Calculated properties

Experimentally, Y2S3 (monoclinic, P21/m) has a band gap of 2.58 eV. When yttrium(III) sulfide in #148 is calculated with WC, the calculated min. direct gap is 2.521 eV.
We ran HSE06@PBE on Hf2SnBaO6 in #25 and found that its calculated min. direct gap is 4.226 eV.
When SbGaF6 in #148 (same cell size and shape as SbAlF6) is calculated with M06, the calculated min. direct gap is 6.269 eV.
We ran B1WC on TiMgN2 in #166 and found that its calculated min. direct gap is 2.598 eV.